Calculated properties

[r²SCAN] Ti3CoN [Cmcm]: unit-cell volume = 252.0 Å³, number of formula units Z = 4
[HSE] KNaPH [P3m1]: conventional cell volume = 92.91 Å³, number of atoms in the cell = 4
[MACE-MPA-0 (machine-learned potential)] MgCo4Zn3 [P4/mmm] (remark: doubtful: it relaxed to a cell whose proportions differ from the given one's by over 8%): unit cell volume = 101.2 Å³, number of formula units Z = 1
[GGA-PBE] ScBAlN3 [P3m1]: volume of the unit cell (Z = 1) = 50.81 Å³
[GGA-PBEsol] HfTi3H8 [I4/mmm]: cell volume V = 176.7 Å³, number of atoms in the cell = 24
[PET-OMat-S (machine-learned potential)] CdNiO2 [R-3m]: unit cell volume (hexagonal axes) = 136.6 Å³, number of atoms in the cell = 12, volume per atom = 11.39 Å³
[r²SCAN+U] BaScCr2O8 [P-3m1]: unit cell volume (Z = 1) = 192.5 Å³
[r²SCAN] Mo3Pt2NiSi3 [P3m1]: unit cell volume = 145.8 Å³, number of atoms in the cell = 9